{"compound": "I41/amd ThSiO4(100) on I-42d CuGaS2(101)", "method": "r²SCAN+rVV10", "ideal work of separation [J/m^2]": 0.623, "shortest distance across the interface [Å]": 1.88, "interfacial dipole energy [eV]": -0.895}
{"compound": "P-3m1 MgBr2(0001) on P42/mnm MgH2(110)", "method": "r²SCAN+rVV10", "ideal work of separation [J/m^2]": 0.175, "shortest distance across the interface [Å]": 2.99, "interfacial dipole energy [eV]": -0.116}